Calculated properties

Ag2GeMo2S3 (Pm, no. 6); r2SCAN+rVV10; total magnetic moment: 0.00 μB per formula unit
LuRh3C (Pm-3m, no. 221); DFT-r2SCAN; total magnetic moment: 0.00 μB per formula unit
BaCuGe (P63/mmc, no. 194); DFT-PBE; total magnetic moment: 0.00 μB per formula unit
AgNi2AlO4 (I-42m, no. 121); PBEsol+SOC (remark: another spin order may be lower); total magnetic moment: 3.99 μB per formula unit
Ti2TaNb (P4/mmm); DFT-r2SCAN; total magnetic moment: 0.00 μB per formula unit
AlNbO4 (I41md); DFT-r2SCAN; total magnetic moment: 0.00 μB per formula unit
Ba2MoTcO6 (Fm-3m, no. 225); DFT-r2SCAN; total magnetic moment: 1.0 μB per formula unit
cubic perovskite SrFeO3 (Pm-3m); rSCAN; total magnetic moment: 3.87 μB per formula unit
CuNiCo4 (F-43m); DFT (LDA) (remark: another spin order may be lower); total magnetic moment: 7.27 μB per formula unit
CrTaNbN3 (P3m1, no. 156); WC (remark: another spin order may be lower); total magnetic moment: 2.00 μB per formula unit
AlPuF6 (Fm-3m, no. 225); r2SCAN+U; total magnetic moment: 5.00 μB per formula unit
CsErS2 (R-3m); WC (remark: other calculations of this phase find no net moment); total magnetic moment: 3.00 μB per formula unit